Simulation summary

1. SbAs₃Te₆ (P2₁/m, #11): vdW-DF-C09 theoretical band gap E_g 0.37 eV
2. Eu3Os4Ge13 (Pm-3n): r2SCAN V/N 19.0 A^3/atom
3. MgAu2Zn4 (R-3m): r2SCAN total DOS at the Fermi energy calculated with SOC 0.26 per eV per atom
4. Si4CGe3 (Cm): HSE06 V/N 18.2 A^3/atom
5. CoSb2-type RhP₂, substitutional Si on the P site, 4e site (0.17, 0.12, 0.81): HSE06 ε(0/-) − E_v 0.00 eV, E_c − ε(0/-) 0.82 eV
6. AgCu₃Ta₄O₁₂ (Im-3, #204): r2SCAN average partial charge on silver by Bader partitioning 0.70 e, average partial charge on copper by Bader partitioning 0.85 e, average partial charge on tantalum by Bader partitioning 2.99 e, average partial charge on oxygen by Bader partitioning -1.27 e
7. Bi2SiO5 (Cmc21): r2SCAN modulus of elasticity in shear 51 GPa, elastic modulus (E) 125 GPa
8. Sr₂PtZn₃Ga₄ (P-4m2, #115): r2SCAN Drude plasma frequency 5.44 eV, square root of the mean-square Fermi velocity 7.42 ×10⁵ m/s, ρ·λ 12.9 ×10⁻¹⁶ Ω m², smallest principal plasma frequency 3.81 eV, largest intraband plasma frequency 6.10 eV, ρλ product along the best axis 10.1 ×10⁻¹⁶ Ω m²
9. Er₂CuB₄O₁₀ (P2₁/c, #14): r2SCAN+U (remark: 4f levels left out) E above hull 0.0 meV per atom, ρ 6.59 g/cm³, total mag. moment w/o 4f contribution 1 μB per formula unit
10. non-crystalline Al₀.₆₄Si₀.₂₉Mg₀.₀₇O₁.₆₁: r2SCAN+rVV10 (remark: a learned potential made the glass) phonon heat capacity C_v(100 K) in the harmonic approximation 0.242 J/(g K), phonon heat capacity C_v(150 K) in the harmonic approximation 0.411 J/(g K), phonon heat capacity C_v(200 K) in the harmonic approximation 0.557 J/(g K), phonon heat capacity C_v(250 K) in the harmonic approximation 0.678 J/(g K), phonon heat capacity C_v(300 K) in the harmonic approximation 0.776 J/(g K), phonon heat capacity C_v(400 K) in the harmonic approximation 0.916 J/(g K)
11. BaAgTeF (P4/nmm), Ag vacancy, in the growth that favours it most: r2SCAN+rVV10 with HSE06 band edges defect formation energy with E_F halfway between the VBM and CBM -0.49 eV
12. Sr₂FeTcO₆ (I4/m, #87): r2SCAN+U Fe magnetic moment 3.93 Bohr magnetons, Tc magnetic moment -1.00 Bohr magnetons
13. AgSn₂BrCl₄ (C2/m, #12): r2SCAN+rVV10 effective mass of electrons 0.59 m_0
14. VMoRu (P4/nmm, #129): r2SCAN (remark: metallic, and in good metals electrons carry most of the heat) Pugh ratio (K/G) 2.28, longitudinal speed of sound 6.47 km/s, transverse acoustic velocity 3.40 km/s, average elastic wave velocity v_m 3.81 km/s, Debye temperature 468 K, minimum lattice thermal conductivity 1.3 W/(m·K)
15. Ca2NiAu3Ga4 (P-4m2): r2SCAN V/N 19.3 A^3/atom
16. NiTa₂O₆ (P321, #150), evaluated at temperature T = 600 K: r2SCAN+U frequency ω at which the normalized cumulative κ_L reaches 50% 54 cm^-1, frequency ω at which the normalized cumulative κ_L reaches 90% 150 cm^-1
17. CaGe2O5 (Pbam): DD-r2SCANH with spin-orbit coupling theoretical band gap E_g 6.27 eV
18. Mg₂BeHgZn₂Te₆ (C2, #5): LDA (remark: doubtful: it includes the strain energy of another functional's geometry) formation energy per atom -0.46 eV atom⁻¹
19. Y₂FeO₅ (Pnma, #62): r2SCAN+U ρλ along the worst axis 489 ×10⁻¹⁶ Ω m², spin polarization P of the electric current 100 %
20. Sc₂TlInSe₄ (P2/m, #10): evGW@r2SCAN theoretical band gap E_g 0.84 eV
21. NpPuO5 (C2/c): r2SCAN+U per-atom electron population of the occupied Pu(5f) states 4.8, plutonium 5f band centre (filled states only, valence band top at zero) -1.90 eV, per-atom electron population of the occupied O(2p) states 4.5, oxygen 2p band centre (filled states only, valence band top at zero) -3.31 eV
22. BaTlAs(11-20) surface (P3m1, #156), 9.2-Å-thick slab: PET-OMat-S (machine-learned potential) surface energy σ 0.36 J/m2
23. Co₂₁Ga₂B₆ (Fm-3m, #225), evaluated at temperature T = 300 K: r2SCAN (remark: metallic, and in good metals electrons carry most of the heat; the lattice part leaves out scattering by electrons, so may be too high) lattice heat conductivity 4.1 W/(m·K), isotopically pure lattice thermal conductivity 4.3 W/(m·K), polycrystalline lattice thermal conductivity (100 nm grain size) 3.1 W/(m·K), lattice contribution to the thermal diffusivity 1.1 mm²/s, ρc_v 3.66 MJ/(m³ K), anharmonic phonon linewidth as a percentage of phonon frequency (weighted by heat capacity) 1.3
24. CaAuScSe3 (P21/m): r2SCAN Sc quadrupolar coupling magnitude 4.17 MHz, highest ν_NQR(Sc) 0.822 MHz
25. La₂PdAu₄Ga₃ (P-4m2, #115): r2SCAN per-atom electron population of the occupied Au(5d) states 9.5, normalized first moment of the occupied Au 5d projected density of states about E_F -5.10 eV, per-atom electron population of the occupied Ga(4s) states 1.3, normalized first moment of the occupied Ga 4s projected density of states about E_F -6.59 eV, per-atom electron population of the occupied Ga(4p) states 2.4, normalized first moment of the occupied Ga 4p projected density of states about E_F -3.05 eV
26. ErIr₃B₂ (P6/mmm, #191): r2SCAN phonon energy ħω below which 50% of the resistivity ρ(77 K) arises 6.4 meV
27. Ca(BC₄N₄)₂·3H₂O (P-1, #2): r2SCAN+rVV10 V_zz(Ca) 1.56 ×10²¹ V/m², quadrupole asymmetry parameter for calcium 0.94, Ca quadrupolar coupling magnitude 1.54 MHz, highest ν_NQR(Ca) 0.298 MHz
28. YV₆Ge₆ (P6/mmm, #191): r2SCAN bulk modulus B_0 156 GPa
29. CoNi3 (P63/mmc), (10-10) surface: r2SCAN surface energy σ 2.27 J/m2
30. Ba₆BiP₃ (Pmn2₁, #31): r2SCAN+rVV10 ρ 4.60 g/cm³, energy above the convex hull of competing phases 34 meV per atom, atomization energy per atom 3.86 eV atom⁻¹
31. Co₂(AsO₄)Cl (P2₁/m, #11): r2SCAN+U and HSE06 ε_s 7.2
32. Y4GeTeS2 (P2/m): r2SCAN total DOS at the Fermi energy calculated with SOC 0.32 per eV per atom